Calculated properties

MnH2Br4 in P-1, #2; r²SCAN+U+rVV10; a-axis hole effective mass 0.48 m₀; hole mass along an axis tilted 3° from [01−1] 20 m₀
Sr2PO3N in Pnma, #62; DFT (r2SCAN); hole effective mass along [010] 0.74 m₀; c-axis hole effective mass 1.6 m₀; a-axis hole effective mass 41 m₀
HgGaSeCl in P3m1, #156; r²SCAN+rVV10; hole effective mass in the ab plane 0.59 m₀; c-axis hole effective mass 1.4 m₀
C16H10Br2F4N6O2 in P-1, #2; r²SCAN+rVV10; hole effective mass along [010] 1.6 m₀; effective hole mass along a direction tilted 25° from the normal to the b–c plane 22 m₀
K3Ag3Bi2 in R-3m, #166; r²SCAN+rVV10; hole effective mass in the ab plane 1.2 m₀; c-axis hole effective mass 0.49 m₀
NbHSeS in R3m, #160; r²SCAN+rVV10; hole effective mass in the ab plane 0.73 m₀; c-axis hole effective mass 1.4 m₀
Li3LuBr6 in C2; r²SCAN+rVV10; mh* (7° from c*) 1.1 m₀; valence-band hole effective mass at an angle of 7° to a 2.4 m₀; hole effective mass along [010] 3.6 m₀
CsRbAgCl3 in P2_1/m, #11; r²SCAN+rVV10; hole effective mass along [010] 1.8 m₀
RaTi(PO4)2 in C2/m; DFT (r2SCAN); hole effective mass along [010] 1.3 m₀; mh* along [10−1] 3.6 m₀; hole mass along an axis tilted 3° from [101] 15 m₀
LiPbAcS3 in P2_1/m, #11; r²SCAN+rVV10; valence-band hole effective mass at an angle of 2° to a 0.62 m₀; hole effective mass along [010] 0.65 m₀; mh* (2° from c*) 1.9 m₀
Ba2AtBrF2 in P4mm; r²SCAN+rVV10; hole effective mass in the ab plane 1.1 m₀
CsLiHgBr4 in P2_1/m, #11; r²SCAN+rVV10; hole effective mass along [010] 0.48 m₀; valence-band hole effective mass at an angle of 2° to a 3.7 m₀; mh* (2° from c*) 49 m₀
C3H7CdNO6 in Pna21; r²SCAN+rVV10; a-axis hole effective mass 26 m₀; c-axis hole effective mass 32 m₀; hole effective mass along [010] 36 m₀
C14H18ClNO3 in P-1, #2; r²SCAN+rVV10; valence-band hole effective mass at an angle of 4° to a 7.8 m₀; mh* (4° from c*) 34 m₀
CaAgSF in P4/nmm, #129; DFT (r2SCAN); hole effective mass in the ab plane 0.86 m₀
anhydrite (CaSO4) in Cmcm; DFT (r2SCAN); a-axis hole effective mass 2.0 m₀; hole effective mass along [010] 4.4 m₀; c-axis hole effective mass 13 m₀
ordered Na0.5Li0.5ZnCl3 in C2/c, #15; r²SCAN+rVV10; hole mass along an axis tilted 4° from [10−1] 0.87 m₀; mh* (21° from c*) 4.3 m₀
C8H7BaNO5 in P-1, #2; r²SCAN+rVV10; hole mass along an axis tilted 11° from [011] 14 m₀; hole mass along an axis tilted 25° from [11−1] 31 m₀; hole mass along an axis tilted 8° from [1−11] 46 m₀
Li8OBr3Cl3 in R-3m, #166; DFT (r2SCAN); hole effective mass in the ab plane 1.3 m₀; c-axis hole effective mass 4.8 m₀
C6H16Cl2P2Sn in P-1, #2; r²SCAN+rVV10; hole mass along an axis tilted 5° from [11−1] 1.9 m₀; hole mass along an axis tilted 26° from [1−10] 5.4 m₀; hole mass along an axis tilted 7° from [011] 22 m₀
CsLiSO4 (cesium lithium sulfate) in Pnma, #62; DFT (r2SCAN); c-axis hole effective mass 3.0 m₀; hole effective mass along [010] 3.1 m₀; a-axis hole effective mass 30 m₀
C13H11N3O2 in P-1; r²SCAN+rVV10; effective hole mass along a direction tilted 3° from the normal to the b–c plane 2.9 m₀; mh* (10° from c*) 4.5 m₀; hole effective mass along [010] 20 m₀
TiAt2Br in Amm2, #38; r²SCAN+rVV10; a-axis hole effective mass 0.77 m₀; c-axis hole effective mass 4.5 m₀; hole effective mass along [010] 14 m₀
α-chromium phosphate; r²SCAN+U; c-axis hole effective mass 2.9 m₀; a-axis hole effective mass 17 m₀
PbCuP2O7 in P2_1/c, #14; DFT (r2SCAN); a-axis hole effective mass 3.2 m₀
SrC2 (strontium carbide) in Immm, #71; DFT (r2SCAN); hole effective mass along [010] 0.56 m₀; a-axis hole effective mass 1.8 m₀; c-axis hole effective mass 17 m₀
GdYZn2As2O2 in P4mm, #99; DFT (r2SCAN); hole effective mass in the ab plane 0.29 m₀; c-axis hole effective mass 1.9 m₀
CeAgGe in P6_3mc, #186; DFT (r2SCAN); hole effective mass in the ab plane 0.75 m₀; c-axis hole effective mass 1.2 m₀
ZnHfF6 in R-3; DFT (r2SCAN); hole effective mass in the ab plane 2.5 m₀; c-axis hole effective mass 2.4 m₀
RbGaI2 in R-3m, #166; r²SCAN+rVV10; hole effective mass in the ab plane 2.2 m₀; c-axis hole effective mass 19 m₀
Pb2SiO4 in P-1; DFT (r2SCAN); hole mass along an axis tilted 15° from [111] 0.97 m₀; hole mass along an axis tilted 12° from [01−1] 3.0 m₀; hole mass along an axis tilted 16° from [1−10] 3.1 m₀
CoGa2Se4 in I-4, #82; DFT (r2SCAN); hole effective mass in the ab plane 1.5 m₀; c-axis hole effective mass 1.2 m₀